First-principles data

According to r²SCAN, Rh5NbHf2 (Pbam) has an electrons per atom (filled shells, Hf 5d) of 2.8, a band centre from the Fermi level (filled shells, Hf 5d) of -3.29 eV, an electrons per atom (filled shells, Nb 4d) of 3.9, a band centre from the Fermi level (filled shells, Nb 4d) of -3.55 eV, an electrons per atom (filled shells, Rh 4d) of 8.3 and a band centre from the Fermi level (filled shells, Rh 4d) of -3.08 eV.